DFT results

Mg2NiIr5B2 [No. 127] / r2SCAN (remark: the magnetic order is undecided) / largest atomic magnetic moment 0.83 μ_B / saturation magnetization 0.00 T / absolute DOS spin polarization at EF 0.00 % / ferromagnetic stabilization energy relative to the lowest competing magnetic order -1 meV per magnetic atom
graphite (C) [No. 194], +2% [1-100] uniaxial strain, lateral dimensions fixed / HSE06 / calculated electronic band gap 0.00 eV [experiment: unstrained C (graphite, P63/mmc): band gap = 0.0 eV (0 K)]
19H-SiC / r2SCAN / valence-band hole effective mass within the ab plane 1.2 m_0 / effective hole mass along the crystallographic c axis 3.4 m_0 [experiment: SiC (4H, P63mc): hole mass = 0.66 m_e (in the basal plane, 298 K), hole mass = 1.75 m_e (along c)]
BaLa2ZnO5 [I4/mcm] / RPBE / static dielectric constant 55.3 [experiment: static permittivity = 20.3 (ceramic, at microwave frequency)]